At the DFT (r2SCAN) level, RaMnAm2S5 (I4/mcm) shows a magnetic moment at the Mn site of 3.85 μ_B and a magnetic moment at the Am site of 6.02 μ_B.